Calculated properties

## ZB indium(III) phosphide, Cd-Mg pair (Cd<sub>In</sub>–Mg<sub>In</sub>)
hybrid DFT (HSE06) results
remark: the host may rearrange around Cd_In–Mg_In(0); shallow levels aren't counted
max. stable charge state: 0 e

## 3C-carborundum in No. 216, N-O pair (N<sub>C</sub>–O<sub>C</sub>)
hybrid DFT (HSE06) results
remark: shallow levels aren't counted
max. stable charge state: 3 e
minimum stable defect charge q: 1 e

## wurtzite aluminium nitride in No. 186, substitutional Ti impurity at the Al site (Ti<sub>Al</sub>)
hybrid DFT (HSE06) results
remark: shallow levels aren't counted
max. stable charge state: 1 e
minimum stable defect charge q: -1 e

## diamond cubic elemental silicon in No. 227, Sb-Te pair (Sb<sub>Si</sub>–Te<sub>Si</sub>)
hybrid DFT (HSE06) results
remark: shallow levels aren't counted
max. stable charge state: 3 e
minimum stable defect charge q: 0 e